DFT results

[DFT (r2SCAN)] Al2BeGeN4 (#31): elastic shear modulus = 139 GPa, Young's modulus = 340 GPa
[DFT (r2SCAN)] titanium tantalum sulfide (TiTa4S8) (#194): elastic shear modulus = 66.1 GPa, Young's modulus = 156 GPa, Poisson's ratio ν = 0.18, D_calc = 7.17 g cm⁻³, hydrostatic bulk modulus = 77.0 GPa, universal anisotropy = 0.39
[DFT (r2SCAN)] Sc3HfCu2 intermetallic (#123): elastic shear modulus = 45.2 GPa, Young's modulus = 115 GPa, Poisson's ratio ν = 0.28, D_calc = 6.41 g cm⁻³, hydrostatic bulk modulus = 86.5 GPa
[r²SCAN+rVV10] Ba5As3Br (#193): elastic shear modulus = 10 GPa, Young's modulus = 28 GPa
[DFT (r2SCAN)] Ca3HfPd4 intermetallic (#123): elastic shear modulus = 29.6 GPa, Young's modulus = 78.4 GPa, Poisson's ratio ν = 0.32, D_calc = 7.24 g cm⁻³, hydrostatic bulk modulus = 74.5 GPa, universal anisotropy = 0.17
[DFT (r2SCAN)] sodium copper sulfide (NaCu4S4) (#164): elastic shear modulus = 23.3 GPa, Young's modulus = 62.6 GPa, Poisson's ratio ν = 0.34, D_calc = 4.46 g cm⁻³, hydrostatic bulk modulus = 63.4 GPa, universal anisotropy = 3.1
[DFT (r2SCAN)] La2Au (Pnma): elastic shear modulus = 14 GPa, Young's modulus = 39 GPa
[DFT (r2SCAN)] lithium cadmium borate (LiCdBO3) (#174): elastic shear modulus = 29.6 GPa, Young's modulus = 80.6 GPa, Poisson's ratio ν = 0.36, D_calc = 4.56 g cm⁻³, hydrostatic bulk modulus = 94.7 GPa, universal anisotropy = 3.8; vs experiment: density = 4.5 g/cm³ (hexagonal, single crystal)
[DFT (r2SCAN)] lithium niobium oxide (Li4NbO4) (#87): elastic shear modulus = 41.7 GPa, Young's modulus = 107 GPa, Poisson's ratio ν = 0.28, D_calc = 3.22 g cm⁻³, hydrostatic bulk modulus = 80.5 GPa, universal anisotropy = 0.88
[r²SCAN+U] barium iron hafnium oxide (Ba3Fe2HfO9) (#164): elastic shear modulus = 91.8 GPa, Young's modulus = 229 GPa, Poisson's ratio ν = 0.25, D_calc = 7.16 g cm⁻³, hydrostatic bulk modulus = 151 GPa, universal anisotropy = 0.22
[DFT (r2SCAN)] barium gallium silicide (BaGaSi) (#187): elastic shear modulus = 43.6 GPa, Young's modulus = 103 GPa, Poisson's ratio ν = 0.18, D_calc = 4.87 g cm⁻³, hydrostatic bulk modulus = 53.4 GPa, universal anisotropy = 0.09
[DFT (r2SCAN)] Ag2Zn2Al (C2/c): elastic shear modulus = 42.9 GPa, Young's modulus = 113 GPa, Poisson's ratio ν = 0.32, D_calc = 7.97 g cm⁻³, hydrostatic bulk modulus = 103 GPa, universal anisotropy = 0.16